First-principles data

Hf2PdCu [P4/mmm, tetragonal] by r2SCAN => absolute value of eQV_zz/h at the palladium nucleus 72.5 MHz, max. NQR freq. (Pd) 21.8 MHz, electric field gradient Vzz at Cu 2.44 ×10²¹ V/m², quadrupole asymmetry parameter for copper 0.00, absolute value of eQV_zz/h at the copper nucleus 13.0 MHz, max. NQR freq. (Cu) 6.49 MHz
La2Rh3PdSi4 [P-4m2] by r2SCAN => absolute value of eQV_zz/h at the palladium nucleus 69.2 MHz, max. NQR freq. (Pd) 20.8 MHz
MgNi2TeO6 [P2_1/c, monoclinic] by r2SCAN+U => absolute value of eQV_zz/h at the nickel nucleus 16.2 MHz, max. NQR freq. (Ni) 8.58 MHz, electric field gradient Vzz at Te 4.50 ×10²¹ V/m², quadrupole asymmetry parameter for tellurium 0.82
Sc3GaN [Cmcm, orthorhombic] by r2SCAN => absolute value of eQV_zz/h at the nitrogen nucleus 0.138 MHz, max. NQR freq. (N) 0.128 MHz
Ba7Bi2SbO2 [I4/mmm] by r2SCAN+rVV10 => absolute value of eQV_zz/h at the oxygen nucleus 1.50 MHz, max. NQR freq. (O) 0.449 MHz
ordered ZnGa4.5Al0.5 [P4/mmm, tetragonal] by r2SCAN => absolute value of eQV_zz/h at the aluminum nucleus 3.98 MHz, max. NQR freq. (Al) 1.19 MHz
V3Ru2Ga2 [R-3m, rhombohedral] by r2SCAN => absolute value of eQV_zz/h at the gallium nucleus 14.0 MHz, max. NQR freq. (Ga) 6.99 MHz
YFeRuSi2 [I-4m2] by r2SCAN => absolute value of eQV_zz/h at the ruthenium nucleus 8.60 MHz, max. NQR freq. (Ru) 2.38 MHz, electric field gradient Vzz at Si 1.65 ×10²¹ V/m², quadrupole asymmetry parameter for silicon 0.33
Cs3KTh2Te6 [C2/m] by r2SCAN+rVV10 => absolute value of eQV_zz/h at the thorium nucleus 820 MHz, max. NQR freq. (Th) 221 MHz
ScNi2Cu [I4/mmm, tetragonal] by r2SCAN => absolute value of eQV_zz/h at the nickel nucleus 16.5 MHz, max. NQR freq. (Ni) 8.27 MHz, electric field gradient Vzz at Cu -5.18 ×10²¹ V/m², quadrupole asymmetry parameter for copper 0.00, absolute value of eQV_zz/h at the copper nucleus 27.6 MHz, max. NQR freq. (Cu) 13.8 MHz
LiRuO2 [Pnnm, orthorhombic] by r2SCAN => absolute value of eQV_zz/h at the ruthenium nucleus 116 MHz, max. NQR freq. (Ru) 33.2 MHz, electric field gradient Vzz at O -9.18 ×10²¹ V/m², quadrupole asymmetry parameter for oxygen 0.72, absolute value of eQV_zz/h at the oxygen nucleus 5.69 MHz, max. NQR freq. (O) 1.58 MHz
C12H17KO [P2_1, monoclinic] by r2SCAN+rVV10 => absolute value of eQV_zz/h at the oxygen nucleus 8.00 MHz, max. NQR freq. (O) 2.15 MHz